DFT results

Rb (I4/mmm), (001) surface, 10.7 Å film | WC | surface energy: 0.2 J/m²
AlGa$_5$Mg$_2$ (Pbam) | r2SCAN | mean Bader charge (Mg): 1.58 e | mean Bader charge (Ga): -0.69 e | mean Bader charge (Al): 0.29 e
wurtzstannite Cu$_2$GeHgS$_4$ | r2SCAN with HSE06 band edges | p type limit above valence band: 0.16 eV | n type limit below conduction band: 0.34 eV
Br$_8$Cs$_3$Cu$_2$Mn (P$\bar{3}$m1) | r2SCAN+U+rVV10 | states at the Fermi level: 0.39 per eV per atom
CoNi (Pm$\bar{3}$m) | PBEsol+DMFT | largest lasting moment of a d shell in the paramagnet: 1.594 μB | largest instantaneous moment of a d shell: 1.847 μB
Cd$_2$STe (I$\bar{4}$2d), at 300 K | r2SCAN+rVV10 | lattice thermal conductivity (a): 3.8 W/(m K) | lattice thermal conductivity (b): 3.8 W/(m K) | lattice thermal conductivity (c): 3.7 W/(m K)
Ge$_3$O$_8$Zn$_2$ (C2/m), electrons as charge carriers | HSE06 with spin–orbit coupling | Seebeck coefficient at 600 K (doping 1e+18 per cm³): -429 μV/K | Seebeck coefficient at 600 K (doping 1e+19 per cm³): -236 μV/K | Seebeck coefficient at 600 K (doping 1e+20 per cm³): -83 μV/K
PbRb$_2$Se$_4$Th (P2/m) | r2SCAN+rVV10 | shear modulus: 20.3 GPa | Young's modulus: 51.4 GPa | Poisson ratio: 0.26 | density: 5.83 g/cm³ | hydrostatic bulk modulus: 36.2 GPa | universal anisotropy index: 0.92
Pb(001)/YF$_3$(001) interface | r2SCAN+rVV10 | spacing: 2.44 Å
Ga$_5$ScZn (P4/mmm) | HISS | lowest optical phonon at the zone centre (negative if imaginary): 55.91 cm⁻¹
Co$_8$RhS$_8$ (Fm$\bar{3}$m) | HSE06 | sizes of the largest moments within atomic spheres (Co): 1.99 μB | sizes of the largest moments within atomic spheres (S): 0.12 μB
Cu$_4$Ni$_{15}$Ta (P4/mmm) | r2SCAN | mean Bader basin volume (Ta): 12.0 Å³ | mean Bader basin volume (Ni): 11.0 Å³ | mean Bader basin volume (Cu): 10.6 Å³
CuEu (P6$_3$/mmc) | PBEsol | elastic constant C13: 16.24 GPa | elastic constant C33: 24.70 GPa | elastic constant C44: 11.04 GPa | largest spin moment on one atom: 6.864 μB | Poisson's ratio (Hill average): 0.292 | longitudinal speed of sound in a polycrystal: 2.557 km/s
CuO$_{21}$P$_6$Ta$_2$ (P2$_1$/c), neutral phosphorus monovacancy, site 4e at 0.19 0.6 0.34, P-rich | r2SCAN | defect formation energy: 10.3 eV
PdRhTa$_6$ (Pm$\bar{3}$) | r2SCAN | absorption of a small sphere in water (400 to 700 nm): 9.5 μm²/μm³ | absorption of a small sphere in water (700 to 1350 nm): 3.0 μm²/μm³
Si$_4$Ti$_2$V$_3$ (P2$_1$/c) | r2SCAN | field gradient Vzz (Ti): 1.18 ×10²¹ V/m² | field gradient's asymmetry (Ti): 0.48 | quadrupole coupling size (Ti): 7.04 MHz | highest NQR line (Ti): 1.47 MHz
Ge$_3$Ni$_4$SbY$_2$ (P$\bar{4}$m2) | r2SCAN (remark: metallic, and in good metals electrons carry most of the heat) | bulk over shear modulus: 2.77 | longitudinal sound speed: 4.97 km/s | transverse sound speed: 2.45 km/s | mean sound speed: 2.75 km/s | Debye temperature: 321 K | minimum lattice thermal conductivity: 0.84 W/(m K)
Pt$_3$V (Pm$\bar{3}$m), (111) surface, slab: large | RPBE | adsorption energy of H by RPBE: -0.32 eV | adsorption energy of CO by RPBE: -1.15 eV | adsorption energy of H less that of CO by RPBE: 0.83 eV
Ge$_2$Si$_5$Sn (R$\bar{3}$m) | HSE06 | calculated band gap: 0.5 eV
CuMgP$_2$Y (P3m1), (10$\bar{1}$2) surface, outermost layer P, subsurface YCu and, on the other side, outermost layer P, subsurface Mg | r2SCAN | mean surface energy: 0.83 J/m² | mean tensile surface stress averaged over directions: 0.6 N/m
BaBi$_2$O$_5$ (Cmcm), (010) surface, outermost layer 3 O, subsurface 2 Bi | r2SCAN | work function: 4.7 eV
Fe$_2$NiO$_6$Ta (P1) | r2SCAN+U | energy of formation: -2.1 eV per atom
Ir(100) [Fm$\bar{3}$m] deposited on VP(10$\bar{1}$0) [P6$_3$/mmc] | r2SCAN+rVV10 | work of separation: 4.77 J/m² | shortest distance across: 2.28 Å | contact potential: 0.809 eV
K3Bi2PaO9 (P-3m1) | r2SCAN | mean Bader charge (K): 0.85 e | mean Bader charge (Bi): 2.65 e | mean Bader charge (Pa): 2.97 e | mean Bader charge (O): -1.20 e
Al$_3$AuGe$_2$Mg$_3$ (P$\bar{6}$2m) | r2SCAN | mean Bader basin volume (Mg): 6.4 Å³ | mean Bader basin volume (Au): 39.3 Å³ | mean Bader basin volume (Al): 9.7 Å³ | mean Bader basin volume (Ge): 36.8 Å³
RbAlIn2I6 (R3) | HSE06 | lowest optical phonon at the zone centre (negative if imaginary): 23.01 cm⁻¹
BiSb$_3$Te$_4$Y$_8$ (R$\bar{3}$m) | r2SCAN+rVV10 | electrons per atom (filled shells, Y 4d): 2.1 | electrons per atom (filled shells, Bi 6s): 1.6 | band centre from the Fermi level (filled shells, Bi 6s): -11.60 eV | electrons per atom (filled shells, Bi 6p): 3.9 | band centre from the Fermi level (filled shells, Bi 6p): -2.95 eV | electrons per atom (filled shells, Sb 5s): 1.5
PdPt$_2$Si (Cmcm) | r2SCAN | nearest neighbours (Pt–Si): 2.45 Å | nearest neighbours (Pd–Si): 2.59 Å
HfN$_3$Ta (R$\bar{3}$) | HSE06+D3 | energy of formation: -1.4 eV per atom
AlCrHfRu (F$\bar{4}$3m), neutral hafnium antisite on the ruthenium site, 32-atom cell, from the pure elements | PBEsol (remark: doubtful) | defect formation energy: 2.4 eV
SrZnSn(PO4)2 (P-1), Sb on Sn's site | r2SCAN with HSE06 band edges (remark: further charges may be stable) | transition level above valence band (+1/-1): 2.83 eV | transition level below conduction band (+1/-1): 1.69 eV
Pb2HfTiO6 (R3) | r2SCAN | calculated Kane energy of the transition across the least direct gap: 0.30 eV